Calculated properties

According to LDA, InAl4GaN6 [Cm] has a unit-cell volume of 266.1 Å³ and a number of atoms in the cell of 24.
At the GGA-PBEsol level, ScAlGa2O6 [Cm] shows a unit cell volume (20 atoms) of 206.2 Å³.
At the MACE-MPA-0 (machine-learned potential) level, NbMoW2Ru4Co8 [I4mm] shows a conventional cell volume (32 atoms) of 409.3 Å³.
According to RPBE, LiTi2O4 spinel has a cell volume V (56 atoms) of 618.8 Å³ and a volume per atom of 11.05 Å³.